DFT results

| Formula | Symmetry | Method | r2SCAN phonon entropy S$_{ph}$(298 K) [J/(mol K)] | Highest q = 0 phonon frequency from the analytic part of the r2SCAN dynamical matrix [cm-1] | Softest unstable phonon frequency calculated with the r2SCAN functional (negative, or 0 if there is none) [cm-1] | Lowest zone-center optical phonon frequency from r2SCAN (imaginary modes shown as negative) [cm-1] | First moment of the normalized r2SCAN phonon density of states [cm-1] | ZPVE (r²SCAN) [meV per atom] |
|---|---|---|---|---|---|---|---|---|
| monoclinic InS$_3$Y | P2$_1$/m | r²SCAN, harmonic | 165.5 | 374 | 0 | 38 | 188 | 34.9 |